First-principles data

Crystal; Symmetry; Method; Result
Pd (palladium); -; GGA-PBE; "unit cell volume (4 atoms) 61.87 Å³; volume per atom 15.47 Å³"
Mn2InGa; P4/mmm; SevenNet-l3i5 (machine-learned potential); "unit-cell volume 61.76 Å³; number of formula units Z 1"
La2PtAuZn4; Amm2; r²SCAN; "unit cell volume 322.6 Å³; number of formula units Z 2"
Fe2CoNiB2; Fmm2; GGA-PBE; "volume of the conventional unit cell (24 atoms) 214.6 Å³; volume per atom 8.944 Å³"
Hf2ZrSb; Cmcm; r²SCAN; cell volume V (16 atoms) 360.0 Å³
In5Ga2N7; R3m; PET-OMat-S (machine-learned potential); "unit-cell volume (hexagonal axes) 624.1 Å³; number of formula units Z 3; volume per atom 14.86 Å³"
V6RhGa; Pm-3; r²SCAN; cell volume (Z = 1) 107.3 Å³
Y2Au; Pnma; r²SCAN; "cell volume V 317.2 Å³; number of formula units Z 4"